Simulation summary

[r2SCAN+rVV10] trigonal SrHgNpBr₆ (strontium mercury neptunium bromide) in P312: electric field gradient Vzz at Sr = 1.55 ×10²¹ V/m², η of the EFG at Sr = 0.00, abs(CQ) for Sr = 11.4 MHz, highest zero-field quadrupole resonance frequency of the Sr nuclei = 1.91 MHz, electric field gradient Vzz at Br = 9.35 ×10²¹ V/m², η of the EFG at Br = 0.75
[r2SCAN meta-GGA] tetragonal La₂Ir₃CuSi₄ (lanthanum iridium copper silicide) in P-4m2: electric field gradient Vzz at La = 7.42 ×10²¹ V/m², η of the EFG at La = 0.67, abs(CQ) for La = 37.0 MHz, highest zero-field quadrupole resonance frequency of the La nuclei = 7.55 MHz, electric field gradient Vzz at Cu = 2.85 ×10²¹ V/m², η of the EFG at Cu = 0.00
[r2SCAN meta-GGA] EuYCuSeS2 in Cmcm: electric field gradient Vzz at S = 4.09 ×10²¹ V/m², η of the EFG at S = 0.14, abs(CQ) for S = 6.87 MHz, highest zero-field quadrupole resonance frequency of the S nuclei = 3.45 MHz
[r2SCAN meta-GGA] monoclinic Sr₈Mn₂PtN₈ (strontium manganese platinum nitride) in C2/m: electric field gradient Vzz at Mn = -1.71 ×10²¹ V/m², η of the EFG at Mn = 0.21, abs(CQ) for Mn = 13.7 MHz, highest zero-field quadrupole resonance frequency of the Mn nuclei = 4.06 MHz
[r2SCAN+rVV10] monoclinic Na₂CaCeSe₄ (sodium calcium cerium selenide) in P2/m: electric field gradient Vzz at Ca = 0.67 ×10²¹ V/m², η of the EFG at Ca = 0.11, abs(CQ) for Ca = 0.656 MHz, highest zero-field quadrupole resonance frequency of the Ca nuclei = 0.140 MHz, electric field gradient Vzz at Ce = -6.80 ×10²¹ V/m², η of the EFG at Ce = 0.91
[r2SCAN meta-GGA] ReSi2O3(PO4)3 in P-1: electric field gradient Vzz at Re = -13.9 ×10²¹ V/m², η of the EFG at Re = 0.85, abs(CQ) for Re = 652 MHz, highest zero-field quadrupole resonance frequency of the Re nuclei = 177 MHz
[r2SCAN meta-GGA] rhombohedral YNi₂RhGa₄ intermetallic in R-3m: electric field gradient Vzz at Rh = -1.05 ×10²¹ V/m², η of the EFG at Rh = 0.00
[r2SCAN meta-GGA] tetragonal Y₂HfPt₉ intermetallic in P4/mmm: electric field gradient Vzz at Y = 0.57 ×10²¹ V/m², η of the EFG at Y = 0.00, η of the EFG at Hf = 0.00
[r2SCAN+rVV10] Ca6In2NSe in Fm-3m: electric field gradient Vzz at Se = 0.33 ×10²¹ V/m², η of the EFG at Se = 0.00
[r2SCAN meta-GGA] monoclinic CaAgZn₁₁ intermetallic in C2/m: electric field gradient Vzz at Ca = -0.48 ×10²¹ V/m², η of the EFG at Ca = 0.70, abs(CQ) for Ca = 0.471 MHz, highest zero-field quadrupole resonance frequency of the Ca nuclei = 0.096 MHz, electric field gradient Vzz at Ag = -1.46 ×10²¹ V/m², η of the EFG at Ag = 0.04
[r2SCAN meta-GGA] tetragonal LaMgGeH in P4/nmm: electric field gradient Vzz at La = 7.41 ×10²¹ V/m², η of the EFG at La = 0.00, abs(CQ) for La = 36.9 MHz, highest zero-field quadrupole resonance frequency of the La nuclei = 7.91 MHz, electric field gradient Vzz at Mg = -0.28 ×10²¹ V/m², η of the EFG at Mg = 0.00
[r2SCAN meta-GGA] monoclinic CdReO₄F in C2/m: electric field gradient Vzz at F = -6.52 ×10²¹ V/m², η of the EFG at F = 0.55
[r2SCAN meta-GGA] LaRhZn2 in Cmcm: electric field gradient Vzz at Zn = 2.70 ×10²¹ V/m², η of the EFG at Zn = 0.36, abs(CQ) for Zn = 7.98 MHz, highest zero-field quadrupole resonance frequency of the Zn nuclei = 2.33 MHz
[r2SCAN meta-GGA] orthorhombic TiCrSi (titanium chromium silicide) in Pnma: electric field gradient Vzz at Ti = 0.66 ×10²¹ V/m², η of the EFG at Ti = 0.38, abs(CQ) for Ti = 3.94 MHz, highest zero-field quadrupole resonance frequency of the Ti nuclei = 0.831 MHz, electric field gradient Vzz at Cr = 2.11 ×10²¹ V/m², η of the EFG at Cr = 0.86
[r2SCAN meta-GGA] orthorhombic Sc₁₁Fe₄In₉ intermetallic in Cmmm: electric field gradient Vzz at Fe = -1.55 ×10²¹ V/m², η of the EFG at Fe = 0.46
[r2SCAN meta-GGA] monoclinic Y₃Pt₄Al₂ intermetallic in C2/m: electric field gradient Vzz at Al = 3.85 ×10²¹ V/m², η of the EFG at Al = 0.15, abs(CQ) for Al = 13.6 MHz, highest zero-field quadrupole resonance frequency of the Al nuclei = 4.07 MHz
[r2SCAN meta-GGA] hexagonal BaAuSi (barium gold silicide) in P-6m2: electric field gradient Vzz at Ba = -11.8 ×10²¹ V/m², η of the EFG at Ba = 0.00, abs(CQ) for Ba = 67.3 MHz, highest zero-field quadrupole resonance frequency of the Ba nuclei = 33.6 MHz, electric field gradient Vzz at Si = -2.07 ×10²¹ V/m², η of the EFG at Si = 0.00
[r2SCAN meta-GGA] hexagonal Zr₄AlSnN₂ (zirconium aluminum tin nitride) in P-6m2: electric field gradient Vzz at Al = -4.95 ×10²¹ V/m², η of the EFG at Al = 0.00, abs(CQ) for Al = 17.5 MHz, highest zero-field quadrupole resonance frequency of the Al nuclei = 5.26 MHz, electric field gradient Vzz at Sn = -27.9 ×10²¹ V/m², η of the EFG at Sn = 0.00
[r2SCAN+U+rVV10] tetragonal K₂WBr₂Cl₄ in I4/m: electric field gradient Vzz at Br = 25.3 ×10²¹ V/m², η of the EFG at Br = 0.00, abs(CQ) for Br = 189 MHz, highest zero-field quadrupole resonance frequency of the Br nuclei = 94.5 MHz, electric field gradient Vzz at Cl = 11.3 ×10²¹ V/m², η of the EFG at Cl = 0.34
[r2SCAN meta-GGA] orthorhombic Ba₂TaMoN₅ (barium tantalum molybdenum nitride) in Cmc2₁: electric field gradient Vzz at Ta = 22.9 ×10²¹ V/m², η of the EFG at Ta = 0.84, abs(CQ) for Ta = 1756 MHz, highest zero-field quadrupole resonance frequency of the Ta nuclei = 348 MHz, electric field gradient Vzz at Mo = -8.44 ×10²¹ V/m², η of the EFG at Mo = 0.60
[r2SCAN+rVV10] triclinic BaI₄ (barium iodide) in P-1: electric field gradient Vzz at Ba = 4.62 ×10²¹ V/m², η of the EFG at Ba = 0.67, abs(CQ) for Ba = 26.4 MHz, highest zero-field quadrupole resonance frequency of the Ba nuclei = 14.1 MHz
[r2SCAN meta-GGA] orthorhombic TiRhPdCu intermetallic in Pmmm: electric field gradient Vzz at Pd = -7.26 ×10²¹ V/m², η of the EFG at Pd = 0.99, abs(CQ) for Pd = 116 MHz, highest zero-field quadrupole resonance frequency of the Pd nuclei = 30.7 MHz, electric field gradient Vzz at Cu = -2.86 ×10²¹ V/m², η of the EFG at Cu = 0.35
[r2SCAN+U+rVV10] monoclinic RbPbMnCl₅ (rubidium lead manganese chloride) in C2/c: electric field gradient Vzz at Rb = 4.43 ×10²¹ V/m², η of the EFG at Rb = 0.25, abs(CQ) for Rb = 14.3 MHz, highest zero-field quadrupole resonance frequency of the Rb nuclei = 7.22 MHz, electric field gradient Vzz at Pb = -20.9 ×10²¹ V/m², η of the EFG at Pb = 0.11
[r2SCAN meta-GGA] HfOsP in P-62m: electric field gradient Vzz at Hf = -12.9 ×10²¹ V/m², abs(CQ) for Hf = 1051 MHz, highest zero-field quadrupole resonance frequency of the Hf nuclei = 219 MHz
[r2SCAN+rVV10] LiInSe2 in Pna21: electric field gradient Vzz at Li = 0.014 ×10²¹ V/m², η of the EFG at Li = 0.49, abs(CQ) for Li = 0.013 MHz, highest zero-field quadrupole resonance frequency of the Li nuclei = 0.007 MHz, electric field gradient Vzz at In = -0.64 ×10²¹ V/m², η of the EFG at In = 0.71
[r2SCAN meta-GGA] NaCd2GaF8 in Cmmm: electric field gradient Vzz at Ga = 3.65 ×10²¹ V/m², η of the EFG at Ga = 0.44, abs(CQ) for Ga = 15.1 MHz, highest zero-field quadrupole resonance frequency of the Ga nuclei = 7.79 MHz
[r2SCAN+rVV10] rhombohedral C₂₁H₂₁OP in R3: electric field gradient Vzz at P = -1.44 ×10²¹ V/m², η of the EFG at P = 0.00, electric field gradient Vzz at O = 8.05 ×10²¹ V/m², η of the EFG at O = 0.00, abs(CQ) for O = 4.98 MHz, highest zero-field quadrupole resonance frequency of the O nuclei = 1.49 MHz
[r2SCAN meta-GGA] orthorhombic CeReB₄ (cerium rhenium boride) in Pbam: electric field gradient Vzz at Re = -4.23 ×10²¹ V/m², η of the EFG at Re = 0.47, abs(CQ) for Re = 198 MHz, highest zero-field quadrupole resonance frequency of the Re nuclei = 57.2 MHz
[r2SCAN meta-GGA] orthorhombic KNiUS₃ (potassium nickel uranium sulfide) in Cmcm: electric field gradient Vzz at K = -0.74 ×10²¹ V/m², η of the EFG at K = 0.47, abs(CQ) for K = 1.07 MHz, highest zero-field quadrupole resonance frequency of the K nuclei = 0.556 MHz, electric field gradient Vzz at Ni = -4.83 ×10²¹ V/m², η of the EFG at Ni = 0.58
[r2SCAN meta-GGA] Sr3Ca2Au2 in C2/m: electric field gradient Vzz at Ca = 1.28 ×10²¹ V/m², η of the EFG at Ca = 0.49, abs(CQ) for Ca = 1.26 MHz, highest zero-field quadrupole resonance frequency of the Ca nuclei = 0.263 MHz
[r2SCAN meta-GGA] tetragonal BaNb₄O₆ (barium niobium oxide) in P4/mmm: electric field gradient Vzz at Ba = 0.49 ×10²¹ V/m², η of the EFG at Ba = 0.00, abs(CQ) for Ba = 2.81 MHz, highest zero-field quadrupole resonance frequency of the Ba nuclei = 1.41 MHz
[r2SCAN+U] orthorhombic LiCoGeO₄ in Imma: electric field gradient Vzz at Li = -0.006 ×10²¹ V/m², η of the EFG at Li = 0.39, abs(CQ) for Li = 0.0057 MHz, highest zero-field quadrupole resonance frequency of the Li nuclei = 0.0029 MHz, electric field gradient Vzz at Co = 1.15 ×10²¹ V/m², η of the EFG at Co = 0.12